We ran revTPSS on monoclinic Zr3Pt2Si4 (C2/m) and found that its unit cell volume (Z = 2) is 296.6 Å³.

When Sr3InO (Pm-3m) is calculated with DFT-r2SCAN, the unit cell volume (5 atoms) is 141.1 Å³.

We ran r2SCAN+SOC on orthorhombic Ga4Al3N4As3 (Imm2) and found that its unit cell volume (28 atoms) is 421.0 Å³.

When trigonal GeSi3 (P3m1) is calculated with PET-OMAD-S (machine-learned potential), the unit cell volume is 82.36 Å³ and the number of formula units Z is 1.